Tl₂In₂SeS₃ (space group No. 15) was studied in r2SCAN+rVV10, where its volume of the conventional unit cell (64 atoms) equals 1789 Å³ and its volume per atom equals 27.95 Å³.

Cu₂HgSiTe₂S₂ (space group No. 5) was studied in r²SCAN, where its volume of the conventional unit cell equals 373.3 Å³ and its number of atoms in the cell equals 16.

Within GGA-PBE, fcc tin is found to have a volume of the conventional unit cell of 111.6 Å³ and a number of atoms in the cell of 4.

SnPbF₂Br₂ (space group No. 6) was studied in rVV10, where its volume of the conventional unit cell (Z = 1) equals 159.4 Å³.

Within r2SCAN+rVV10, BiInCl₄ (space group No. 15) is found to have a volume of the conventional unit cell of 804.0 Å³ and a number of atoms in the cell of 24.

Al₃GaN₃P (space group No. 8) was studied in HSE, where its volume of the conventional unit cell (Z = 2) equals 204.1 Å³.

Ba₂Sb₂O₅ (space group No. 14) was studied in r2SCAN+rVV10, where its volume of the conventional unit cell equals 315.7 Å³ and its number of atoms in the cell equals 18.

Hf2TiSiC4 (space group P3m1) was studied in HSE, where its volume of the conventional unit cell (8 atoms) equals 109.5 Å³.

Within r²SCAN, Ca₂Tl₅Bi (space group No. 139) is found to have a volume of the conventional unit cell (Z = 2) of 462.2 Å³.

ScHfTaO₆ (space group No. 163) was studied in HSE, where its volume of the conventional unit cell (18 atoms) equals 216.9 Å³ and its volume per atom equals 12.05 Å³.

Ba₂Ag₅BiSe₅S (space group No. 8) was studied in GGA-PBEsol, where its volume of the conventional unit cell equals 689.1 Å³ and its number of formula units Z equals 2.

Bi4IrO9 (space group R-3c) was studied in r²SCAN, where its volume of the conventional unit cell (hexagonal axes) equals 1169 Å³ and its number of atoms in the cell equals 84.